Calculated properties

EAM (force field) gives Cu₂NiCo in P3m1, no. 156 a cell volume (Z = 2) of 92.18 Å³ and a volume per atom of 11.52 Å³.
SevenNet-l3i5 (machine-learned potential) predicts that TiBaTe₃ in P6₃/mmc, no. 194 has a cell volume V of 313.6 Å³ and a number of atoms in the cell of 10.
SevenNet-l3i5 (machine-learned potential) gives RhNb₃ in Pm3̄n, no. 223 a cell volume of 139.7 Å³ and a number of formula units Z of 2.
PET-OMat-S (machine-learned potential) predicts that AuPtTaMg in P4mm, no. 99 has a cell volume V of 67.72 Å³ and a number of atoms in the cell of 4.
DFT (LDA) predicts that W₃N in P6₃22, no. 182 has a unit cell volume of 103.2 Å³ and a number of formula units Z of 2.
HSEsol+SOC gives Cu₄NiIr in P4/mmm, no. 123 a cell volume (Z = 1) of 70.31 Å³.
DFT (r2SCAN) gives ZnCa₂Te₂S in Immm, no. 71 a volume of the unit cell (12 atoms) of 326.6 Å³.
PW91 predicts that AuPt in P4/mmm, no. 123 has a unit cell volume (Z = 1) of 33.85 Å³ and a volume per atom of 16.92 Å³.
DFT-PBEsol gives AlGa₂YN₄ in I4̄m2, no. 119 a cell volume V (16 atoms) of 171.6 Å³.
DFT-PBEsol predicts that Ca2Mg2SiGe in Pmc21 has a unit cell volume of 270.0 Å³ and a number of formula units Z of 2.
PET-OMAD-S (machine-learned potential) gives MoNbTa₂C₄ in Cm, no. 8 a cell volume V of 172.7 Å³ and a number of formula units Z of 2.
vdW-DF-cx predicts that Ta in Im3̄m, no. 229 has a cell volume V of 35.61 Å³, a number of atoms in the cell of 2 and a volume per atom of 17.80 Å³.